DFT results

crystal & symmetry & system & method & remark & γ$_{surf}$ [J m⁻²] \\
\hline
Ag$_5$Au$_4$Sn & P$\bar{1}$, #2 & (02$\bar{1}$)-oriented surface & DFT-r2SCAN & - & 0.83 \\
Hf$_2$ZrAs & Cmcm, #63 & (010)-oriented surface & DFT-r2SCAN & - & 1.92 \\
Mg$_{15}$AlTe$_8$Se$_8$ & Cm, #8 & (100)-oriented surface & DFT-r2SCAN & - & 0.39 \\
CaSi$_6$N$_8$ & Imm2, #44 & (011)-oriented surface & DFT-r2SCAN & may be polar & 2.35 \\